DFT results

Conduction-band electrons in ordered W0.5Mo0.5Te2 (#35) was studied in HSE06 + SOC, where its Seebeck coefficient at 300 K (doping 1e+18 per cm³) equals -510 μV/K, its Seebeck coefficient at 300 K (doping 1e+19 per cm³) equals -318 μV/K, its Seebeck coefficient at 300 K (doping 1e+20 per cm³) equals -165 μV/K and its Seebeck coefficient at 300 K (doping 1e+21 per cm³) equals -63 μV/K.

Within HSE06 + SOC, conduction-band electrons in MgGa2SiN4 (#121) is found to have a highest power factor over relaxation time (with a coefficient of at least 100 microvolt per K, 600 K) of 6.2 ×10¹⁰ W/(m K² s) and a highest power factor over relaxation time (with a coefficient of at least 100 microvolt per K, 900 K) of 13 ×10¹⁰ W/(m K² s).

Ti3NbC3 (#63) was studied in HSE06 hybrid DFT, where its density of states within about 0.4 eV of the Fermi level equals 0.289 states/eV per atom.

Within r2SCAN meta-GGA, BaSnGe3O9 (#188) is found to have a nearest neighbours (Ge–O) of 1.73 Å, a nearest neighbours (Sn–O) of 2.05 Å and a nearest neighbours (Ba–O) of 2.80 Å.

Within r2SCAN+rVV10 with HSE06 band edges, a LaBi(100)/CsAuCl3(001) stack (remark: this method failed a lab check: a barrier's change between two metals on one substrate) is found to have an electron barrier of 0.0765 eV and a hole barrier of 0.763 eV.

HfTaSe3Te (#6) was studied in r2SCAN meta-GGA (remark: doubtful: it includes the strain energy of another functional's geometry), where its energy of formation equals -1.05 eV/atom.

Within r2SCAN+rVV10, GeI2 (#166) is found to have a quadrupole coupling size (I) of 23.7 MHz and a highest NQR line (I) of 7.11 MHz.

Within r2SCAN meta-GGA, HfZrNiCu (#38) is found to have an electrons per atom (filled shells, Cu 3d) of 9.6 and a band centre from the Fermi level (filled shells, Cu 3d) of -3.92 eV.

Within HSE06 hybrid DFT, LaNiTeO6 (#5) is found to have an electronic permittivity of 4.24, a refractive index of 2.06, a birefringence of 0.262, a reflectance below the gap of 0.120 and an electronic polarisability of 14.7 Å³ per formula unit.

Within r2SCAN meta-GGA, NaNbF5 (#15) is found to have an energy of formation of -3.21 eV/atom.

α-SrSiO3 was studied in r2SCAN meta-GGA (remark: without LO-TO splitting), where its top optical phonon equals 1149 cm-1.

CaRhIr2B2 (Cmmm) was studied in r2SCAN meta-GGA, where its interband ε2 (3 eV) equals 13 and its interband ε2 (5 eV) equals 8.5.

a W5Si3(100)/RuSb2(101) junction was studied in r2SCAN+rVV10, where its shortest distance across equals 2.35 Å and its interface dipole equals -0.25 eV.

Within r2SCAN+rVV10, SrSnOTe (#62) (calculated at 600 K) is found to have a frequency below which heat is carried in 100 nm grains (50%) of 34 cm-1 and a frequency below which heat is carried in 100 nm grains (90%) of 136 cm-1.

YCrIrO6 (#163) (calculated at 600 K) was studied in r2SCAN+U, where its frequency below which heat is carried (50%) equals 66 cm-1 and its frequency below which heat is carried (90%) equals 170 cm-1.

Li2Pt3S4 (#14) was studied in r2SCAN meta-GGA, where its energy of formation equals -0.83 eV/atom.

Ti2Fe3P2 (#160) was studied in PET-OMat-S (machine-learned potential), where its energy of formation equals -0.70 eV/atom.

Within Hartree-Fock, Cd2Sb2O7 (C2/m) is found to have a lowest optical phonon at the zone centre (negative if imaginary) of 78.53 cm⁻¹.

α-CuAlCl4 was studied in r2SCAN meta-GGA, where its electrons per atom (filled shells, Cu 3d) equals 9.9, its band centre from the valence band top (filled shells, Cu 3d) equals -0.39 eV, its electrons per atom (filled shells, Al 3p) equals 1.5, its electrons per atom (filled shells, Cl 3p) equals 5.5 and its band centre from the valence band top (filled shells, Cl 3p) equals -4.12 eV.

Ra2Cu(PO4)2 (#12) was studied in r2SCAN+U, where its mean field temperature equals 37 K, its Curie Weiss temperature equals -38 K, its magnon bandwidth equals 19 meV and its fastest magnon speed equals 15 km/s.

Y2Cu3Zn4 (Fmmm) was studied in r2SCAN meta-GGA, where its resistivity times mean free path along worst axis equals 22.7 ×10⁻¹⁶ Ω m².

V_Sb in Li3HoSb2 (#164) (at the chemical potential limit most favorable to the defect) was studied in r2SCAN with HSE06 band edges (remark: further charges may be stable), where its formation energy with Fermi level at valence band top (charge +2) equals 1.36 eV, its formation energy with Fermi level at valence band top (charge +1) equals 0.76 eV and its formation energy with Fermi level at valence band top (charge 0) equals 0.89 eV.

Mg2TiSiN4 (Pmn21) was studied in r2SCAN meta-GGA, where its mean on site force constant (Mg) equals 181 N/m, its mean on site force constant (Ti) equals 441 N/m, its mean on site force constant (Si) equals 479 N/m and its mean on site force constant (N) equals 304 N/m.

MoCoB2 (#62) was studied in DFT (PBEsol), where its bulk modulus equals 322 GPa.